Simulation summary

At the r²SCAN level, AgAlMo2O8 in C2/c shows an energy above the convex hull of 1 meV/atom, an atomization energy per atom of 5.50 eV atom⁻¹ and a ρ of 4.45 g/cc.
According to r2SCAN+U+rVV10, struvite-type NH₄NiPO₄·6H₂O has an energy above the convex hull of 0.0 meV/atom and a ρ of 2.02 g/cc.
According to r²SCAN, cobalt monogermanide in Pnma, orthorhombic (remark: One compound that might be among its lowest competing phases, Co19Ge12 (structure by analogy, space group C2, with 31 atoms in its primitive cell), went uncalculated, so the energy above the hull may be too low) has an energy above the convex hull of 0.0 meV/atom.
According to r²SCAN, IrAgF₆ in I-4m2, tetragonal has an energy above the convex hull of 56 meV/atom, an atomization energy per atom of 3.46 eV atom⁻¹, a ρ of 5.73 g/cc and a ΔE_f with SOC of -1.557 eV atom⁻¹.